{"formula": "amorphous Zr-Ir-Ta alloy (26 at.% Ir and 17 at.% Ta, balance Zr)", "xc": "r2SCAN meta-GGA", "remark": "a learned potential made the glass", "total DOS at the Fermi level [per eV per atom]": 0.89, "band-structure Sommerfeld coefficient γ_band [×10⁻⁴ k_B/K per atom]": 2.5}